Computed values

Crystal  Space group  Method  Cell volume (hexagonal axes, Z = 3) [Å³]
rhombohedral HfTi4V2N7  R3m, #160  MACE-MPA-0 (machine-learned potential)  405.4